Simulation summary

formula  space group  method  result
tetragonal Pb2NbO4  I4/mmm, tetragonal  SCAN+rVV10  unit cell volume 209.2 Å³; number of formula units Z 2
PbIn2O4  R-3m  r2SCAN+rVV10  unit cell volume (hexagonal axes) 335.4 Å³; number of atoms in the cell 21